Calculated properties

Compound	Space group	Functional	Result
K3HfS3	C2/m	r2SCAN+rVV10	principal component of the electric field gradient at the hafnium site -14.3 ×10²¹ V/m²; quadrupole asymmetry parameter for hafnium 0.08; absolute value of eQV_zz/h at the hafnium nucleus 1164 MHz; highest zero-field quadrupole resonance frequency of the Hf nuclei 249 MHz
Gd2Re2C3	C2/m	r2SCAN	principal component of the electric field gradient at the gadolinium site -10.8 ×10²¹ V/m²; quadrupole asymmetry parameter for gadolinium 0.22; absolute value of eQV_zz/h at the gadolinium nucleus 331 MHz; highest zero-field quadrupole resonance frequency of the Gd nuclei 167 MHz; principal component of the electric field gradient at the rhenium site -38.3 ×10²¹ V/m²; quadrupole asymmetry parameter for rhenium 0.24
ZrCo3B2	R-3m	r2SCAN	principal component of the electric field gradient at the boron site -0.71 ×10²¹ V/m²; quadrupole asymmetry parameter for boron 0.53; absolute value of eQV_zz/h at the boron nucleus 0.696 MHz; highest zero-field quadrupole resonance frequency of the B nuclei 0.364 MHz
Rb3HCl2	P-3m1	r2SCAN+rVV10	principal component of the electric field gradient at the hydrogen site -0.019 ×10²¹ V/m²; quadrupole asymmetry parameter for hydrogen 0.00; absolute value of eQV_zz/h at the hydrogen nucleus 0.0013 MHz; highest zero-field quadrupole resonance frequency of the H nuclei 0.001 MHz; principal component of the electric field gradient at the chlorine site 0.46 ×10²¹ V/m²; quadrupole asymmetry parameter for chlorine 0.00
GaTi3VSe8	R3m	r2SCAN	principal component of the electric field gradient at the gallium site 1.95 ×10²¹ V/m²; quadrupole asymmetry parameter for gallium 0.00; absolute value of eQV_zz/h at the gallium nucleus 8.08 MHz; highest zero-field quadrupole resonance frequency of the Ga nuclei 4.04 MHz; principal component of the electric field gradient at the titanium site 0.79 ×10²¹ V/m²; quadrupole asymmetry parameter for titanium 0.44
Li4CuCo5O12	C2	r2SCAN+U	principal component of the electric field gradient at the copper site -0.97 ×10²¹ V/m²; quadrupole asymmetry parameter for copper 0.91; absolute value of eQV_zz/h at the copper nucleus 5.18 MHz; highest zero-field quadrupole resonance frequency of the Cu nuclei 2.93 MHz
ZrAt2Br	Cmcm	r2SCAN+rVV10	principal component of the electric field gradient at the bromine site -9.31 ×10²¹ V/m²; quadrupole asymmetry parameter for bromine 0.66; absolute value of eQV_zz/h at the bromine nucleus 69.5 MHz; highest zero-field quadrupole resonance frequency of the Br nuclei 37.2 MHz
BaSc4Zn5	P4/mmm	r2SCAN	principal component of the electric field gradient at the barium site -24.1 ×10²¹ V/m²; quadrupole asymmetry parameter for barium 0.00; absolute value of eQV_zz/h at the barium nucleus 137 MHz; highest zero-field quadrupole resonance frequency of the Ba nuclei 68.7 MHz
Rb4Y3UTe8	R-3m	r2SCAN+rVV10	principal component of the electric field gradient at the yttrium site -0.41 ×10²¹ V/m²; quadrupole asymmetry parameter for yttrium 0.97
Sr3Ag2Sb3	Cmcm	r2SCAN+rVV10	principal component of the electric field gradient at the silver site 4.53 ×10²¹ V/m²; quadrupole asymmetry parameter for silver 0.33
Pb2AuI7	P-1	r2SCAN+rVV10	principal component of the electric field gradient at the lead site 8.54 ×10²¹ V/m²; quadrupole asymmetry parameter for lead 0.48
AlPS4	P-42c	r2SCAN+rVV10	principal component of the electric field gradient at the aluminum site -1.28 ×10²¹ V/m²; quadrupole asymmetry parameter for aluminum 0.09; absolute value of eQV_zz/h at the aluminum nucleus 4.54 MHz; highest zero-field quadrupole resonance frequency of the Al nuclei 1.36 MHz; principal component of the electric field gradient at the phosphorus site -0.28 ×10²¹ V/m²; quadrupole asymmetry parameter for phosphorus 0.93